DFT results

| formula | symmetry | case | functional | surface electron affinity χ [eV] |
|---|---|---|---|---|
| LaCuS2 | P21/c, No. 14 | (11-1) surface, S termination above Cu, from the bulk band edges | DFT-r2SCAN | 3.42 |
| BiInS3 | P21/m | (100) surface, ending in S over InS, from the bulk band edges | r²SCAN+rVV10 | 4.68 |
| MgFeAlO4 | P4122, No. 91 | (110) surface, a half-occupied layer of Mg termination above FeAlO3, from the bulk band edges | DFT-HSE06 | 3.30 |
| RbInP2O7 | P21/c | (100) surface, ending in O over O and PO, from the bulk band edges | DFT-HSE06 | 2.68 |